Computed values

Compound  Symmetry  Case  Functional  Seebeck coefficient α (n-type, carrier concentration 10²⁰/cm³, 600 K, AMSET) [uV/K]  AMSET power factor at 600 K and optimal electron doping [μW/(cm K²)]  Peak n-type ZT at 600 K with an assumed lattice thermal conductivity
lutetium copper telluride LuCuTe2  P3m1, No. 156  temperature: 600, bands: hse06, carriers: electrons, doping: 20  AMSET without the carriers' screening of phonons (r2SCAN's bands fitted to HSE06's, with spin-orbit coupling)  -312  54.1  1.61